Crystal, Space group, System, Theory, Remark, Result, measured
AgAlO2, P63/mmc, "C on O's site, in equilibrium with the phases into which the crystal would decompose", r²SCAN with HSE06 band edges, -, defect formation enthalpy with the Fermi energy at midgap 9.59 eV, -
alpha-Al₂O₃, -, Al monovacancy neighboring H at an interstitial site (V_Al–Hᵢ), HSE06, the host may rearrange around v_Al–H_i(-4); v_Al–H_i(-4) may not be converged; v_Al can rearrange into a lower defect, complex binding energy for V_Al³⁻ + Hᵢ⁻ -> (V_Al–Hᵢ)⁴⁻ (positive if bound) -0.74 eV, -
ZnTiO₃, "Cmc2₁, orthorhombic", -, rigid-ion Morse (force field), doubtful: it relaxed to a cell whose proportions differ from the given one's by over 8%, incompressibility 180 GPa, -
zinc-blende GaAs, F-43m, Mg on Ga's site next to interstitial H, HSE06, -, metastable ε(-/2-) − Ev 0.67 eV; metastable Ec − ε(-/2-) 0.68 eV, -
RhPd₄, "R3̄m, rhombohedral", -, r2SCAN, -, single-crystal elastic constant C11 310 GPa; single-crystal elastic constant C12 142 GPa; single-crystal elastic constant C13 120 GPa; single-crystal elastic constant C33 324 GPa; single-crystal elastic constant C44 60.4 GPa; single-crystal elastic constant C14 -28.6 GPa, -
ScGa(BO₃)₂, "R3̄, rhombohedral", "(101̄1)-oriented surface, terminated by half a plane of Ga over O, from the bulk band edges", r2SCAN, -, VBM depth below vacuum 8.57 eV, -
ZrTi4Ir5, P4/mmm, -, r2SCAN, -, average Zr Bader charge 1.49 e; average Ti Bader charge 1.56 e; average Ir Bader charge -1.55 e, -
Yb₂O₂S, "P3̄m1, trigonal", -, r2SCAN, -, largest sphere-integrated spin magnetic moment 0.90 μB, "ordered moment 1.66 μB (for Yb, 1.5 K)"